Computed values

When SiAs2 (Pnma) is calculated with r2SCAN+rVV10, the electron effective mass along the b axis is 0.13 mₑ, the electron effective mass along the c axis is 0.63 mₑ and the electron effective mass me* along the a direction is 1.8 mₑ.
We ran r2SCAN on Yb2O2(CN2) (P-3m1) and found that its cell volume per atom is 13.2 Å³ per atom.